Calculated properties

compound; symmetry; functional; result
Rh2Sr5Zn5; No. 12; DFT (r2SCAN); "partial DOS of Sr 4d states at E_F per eV and Sr atom 0.58; partial DOS of Rh 4d states at E_F per eV and Rh atom 0.38; partial DOS of Zn 3d states at E_F per eV and Zn atom 0.007"
MgZn6Zr5; No. 71; DFT (r2SCAN); "partial DOS of Zr 4d states at E_F per eV and Zr atom 0.98; partial DOS of Zn 3d states at E_F per eV and Zn atom 0.012"
K2PuHfTe4; P2/m; r2SCAN+rVV10; "partial DOS of Pu 6d states at E_F per eV and Pu atom 0.26; partial DOS of Pu 5f states at E_F per eV and Pu atom 2.28; partial DOS of Hf 5d states at E_F per eV and Hf atom 0.80; partial DOS of Te 5s states at E_F per eV and Te atom 0.003; partial DOS of Te 5p states at E_F per eV and Te atom 0.069"
LiNb8O10; I41/amd; DFT (r2SCAN); "partial DOS of Nb 4d states at E_F per eV and Nb atom 0.78; partial DOS of O 2p states at E_F per eV and O atom 0.11"
Ga6PdPt2; No. 164; DFT (r2SCAN); "partial DOS of Pd 4d states at E_F per eV and Pd atom 0.19; partial DOS of Pt 5d states at E_F per eV and Pt atom 0.22; partial DOS of Ga 4s states at E_F per eV and Ga atom 0.070; partial DOS of Ga 4p states at E_F per eV and Ga atom 0.32"
FeP2RuSc; No. 119; DFT (r2SCAN); "partial DOS of Sc 3d states at E_F per eV and Sc atom 0.50; partial DOS of Fe 3d states at E_F per eV and Fe atom 0.82; partial DOS of Ru 4d states at E_F per eV and Ru atom 0.38; partial DOS of P 3p states at E_F per eV and P atom 0.11"
Al2O9Sr4Tl; No. 139; DFT (r2SCAN); "partial DOS of Tl 6s states at E_F per eV and Tl atom 0.007; partial DOS of Tl 6p states at E_F per eV and Tl atom 0.016; partial DOS of Sr 4d states at E_F per eV and Sr atom 0.014; partial DOS of Al 3p states at E_F per eV and Al atom 0.008; partial DOS of O 2p states at E_F per eV and O atom 0.38"
BCrFe; No. 69; DFT (r2SCAN); "partial DOS of Cr 3d states at E_F per eV and Cr atom 0.63; partial DOS of Fe 3d states at E_F per eV and Fe atom 0.58; partial DOS of B 2p states at E_F per eV and B atom 0.086"
Pt5CuZn6; P2/m; DFT (r2SCAN); "partial DOS of Pt 5d states at E_F per eV and Pt atom 0.14; partial DOS of Cu 3d states at E_F per eV and Cu atom 0.059; partial DOS of Zn 3d states at E_F per eV and Zn atom 0.008"
NbNi2Ir; Cmcm; DFT (r2SCAN); "partial DOS of Nb 4d states at E_F per eV and Nb atom 0.34; partial DOS of Ni 3d states at E_F per eV and Ni atom 0.37; partial DOS of Ir 5d states at E_F per eV and Ir atom 0.21"
NdRuSi2; P21/m; DFT (r2SCAN); "partial DOS of Nd 5d states at E_F per eV and Nd atom 0.55; partial DOS of Ru 4d states at E_F per eV and Ru atom 0.45; partial DOS of Si 3p states at E_F per eV and Si atom 0.21"
Cu5Zn; No. 12; DFT (r2SCAN); "partial DOS of Cu 3d states at E_F per eV and Cu atom 0.095; partial DOS of Zn 3d states at E_F per eV and Zn atom 0.008"
AlGe2Sc2; No. 127; DFT (r2SCAN); "partial DOS of Sc 3d states at E_F per eV and Sc atom 0.57; partial DOS of Al 3p states at E_F per eV and Al atom 0.091; partial DOS of Ge 4s states at E_F per eV and Ge atom 0.016; partial DOS of Ge 4p states at E_F per eV and Ge atom 0.18"
Pd2RhSc2Sn3Y; No. 38; DFT (r2SCAN); "partial DOS of Y 4d states at E_F per eV and Y atom 0.48; partial DOS of Sc 3d states at E_F per eV and Sc atom 0.55; partial DOS of Rh 4d states at E_F per eV and Rh atom 0.18; partial DOS of Pd 4d states at E_F per eV and Pd atom 0.097; partial DOS of Sn 5s states at E_F per eV and Sn atom 0.011; partial DOS of Sn 5p states at E_F per eV and Sn atom 0.19"
Pd2Te; No. 62; DFT (r2SCAN); "partial DOS of Pd 4d states at E_F per eV and Pd atom 0.37; partial DOS of Te 5s states at E_F per eV and Te atom 0.054; partial DOS of Te 5p states at E_F per eV and Te atom 0.54"
AlMg3Rh4; No. 123; DFT (r2SCAN); "partial DOS of Rh 4d states at E_F per eV and Rh atom 0.49; partial DOS of Al 3p states at E_F per eV and Al atom 0.26"
N2STi3; No. 194; DFT (r2SCAN); "partial DOS of Ti 3d states at E_F per eV and Ti atom 0.56; partial DOS of N 2p states at E_F per eV and N atom 0.074; partial DOS of S 3p states at E_F per eV and S atom 0.070"
RuPt2; I4/mmm; DFT (r2SCAN); "partial DOS of Ru 4d states at E_F per eV and Ru atom 1.79; partial DOS of Pt 5d states at E_F per eV and Pt atom 0.90"
AuGa3Pd; No. 71; DFT (r2SCAN); "partial DOS of Pd 4d states at E_F per eV and Pd atom 0.15; partial DOS of Au 5d states at E_F per eV and Au atom 0.080; partial DOS of Ga 4s states at E_F per eV and Ga atom 0.093; partial DOS of Ga 4p states at E_F per eV and Ga atom 0.29"
BaPtCd2; Cmcm; DFT (r2SCAN); "partial DOS of Ba 5d states at E_F per eV and Ba atom 0.74; partial DOS of Pt 5d states at E_F per eV and Pt atom 0.18; partial DOS of Cd 4d states at E_F per eV and Cd atom 0.006"
In3Ti7Zn2; No. 69; DFT (r2SCAN); "partial DOS of Ti 3d states at E_F per eV and Ti atom 0.75; partial DOS of Zn 3d states at E_F per eV and Zn atom 0.013; partial DOS of In 5s states at E_F per eV and In atom 0.010; partial DOS of In 5p states at E_F per eV and In atom 0.18"
As3La6SbTe2; No. 12; r2SCAN+rVV10; "partial DOS of La 5d states at E_F per eV and La atom 0.57; partial DOS of La 4f states at E_F per eV and La atom 0.079; partial DOS of Sb 5s states at E_F per eV and Sb atom 0.002; partial DOS of Sb 5p states at E_F per eV and Sb atom 0.096; partial DOS of As 4s states at E_F per eV and As atom 0.002; partial DOS of As 4p states at E_F per eV and As atom 0.062"
Cr3Ir3Rh2; No. 71; DFT (r2SCAN); "partial DOS of Cr 3d states at E_F per eV and Cr atom 0.64; partial DOS of Rh 4d states at E_F per eV and Rh atom 0.71; partial DOS of Ir 5d states at E_F per eV and Ir atom 0.53"
Al2Au4Zr; No. 62; DFT (r2SCAN); "partial DOS of Zr 4d states at E_F per eV and Zr atom 0.96; partial DOS of Au 5d states at E_F per eV and Au atom 0.084; partial DOS of Al 3p states at E_F per eV and Al atom 0.35"
BaMg4Zn; Pmma; DFT (r2SCAN); "partial DOS of Ba 5d states at E_F per eV and Ba atom 1.04; partial DOS of Zn 3d states at E_F per eV and Zn atom 0.004"
In2Rh4YZn; No. 123; DFT (r2SCAN); "partial DOS of Y 4d states at E_F per eV and Y atom 0.15; partial DOS of Rh 4d states at E_F per eV and Rh atom 0.19; partial DOS of Zn 3d states at E_F per eV and Zn atom 0.010; partial DOS of In 5s states at E_F per eV and In atom 0.022; partial DOS of In 5p states at E_F per eV and In atom 0.12"
Cs3O6Rh2; No. 148; DFT (r2SCAN); "partial DOS of Rh 4d states at E_F per eV and Rh atom 0.30; partial DOS of O 2p states at E_F per eV and O atom 0.093"
GeIrRuZn; No. 216; DFT (r2SCAN); "partial DOS of Ru 4d states at E_F per eV and Ru atom 0.47; partial DOS of Ir 5d states at E_F per eV and Ir atom 0.24; partial DOS of Zn 3d states at E_F per eV and Zn atom 0.018; partial DOS of Ge 4s states at E_F per eV and Ge atom 0.048; partial DOS of Ge 4p states at E_F per eV and Ge atom 0.11"
Sc6TiZr2; No. 136; DFT (r2SCAN); "partial DOS of Sc 3d states at E_F per eV and Sc atom 0.98; partial DOS of Zr 4d states at E_F per eV and Zr atom 0.81; partial DOS of Ti 3d states at E_F per eV and Ti atom 0.72"
Y3CoGa5; P-62m; DFT (r2SCAN); "partial DOS of Y 4d states at E_F per eV and Y atom 0.36; partial DOS of Co 3d states at E_F per eV and Co atom 0.65; partial DOS of Ga 4s states at E_F per eV and Ga atom 0.018; partial DOS of Ga 4p states at E_F per eV and Ga atom 0.20"
Al4Ta5; No. 193; DFT (r2SCAN); "partial DOS of Ta 5d states at E_F per eV and Ta atom 0.48; partial DOS of Al 3p states at E_F per eV and Al atom 0.098"
Al2La2Si; No. 63; DFT (r2SCAN); "partial DOS of La 5d states at E_F per eV and La atom 0.62; partial DOS of La 4f states at E_F per eV and La atom 0.051; partial DOS of Al 3p states at E_F per eV and Al atom 0.21; partial DOS of Si 3p states at E_F per eV and Si atom 0.095"